rhombohedral YLaBa₃S₆ (#167) by r2SCAN+rVV10 => unit cell volume (hexagonal axes) 1870 Å³, number of formula units Z 6, volume per atom 28.33 Å³
Pb4Cd2Se4TeS (Amm2) by MACE-MPA-0 (machine-learned potential) => cell volume (24 atoms) 691.8 Å³
tetragonal ZnCu₃Y₄ (#123) by DFT (r2SCAN) => volume of the conventional unit cell (Z = 1) 169.7 Å³, volume per atom 21.21 Å³
orthorhombic ordered Zr₀.₅Ti₁.₅N (#38) by optB86b-vdW => unit cell volume (12 atoms) 158.0 Å³
TiN by DFT (r2SCAN) => volume of the conventional unit cell 75.84 Å³, number of formula units Z 4
Cs2MnS2 (Ibam) by r2SCAN+rVV10 => unit cell volume (Z = 4) 638.2 Å³, volume per atom 31.91 Å³
monoclinic Al₃Cu₂Ag (#10) by EAM (force field) (remark: doubtful: it relaxed to a cell whose proportions differ from the given one's by over 8%) => unit cell volume (Z = 1) 91.87 Å³
Mg4SSe2Te (R3m) by DFT (PBEsol) => unit cell volume (hexagonal axes, 24 atoms) 644.4 Å³, volume per atom 26.85 Å³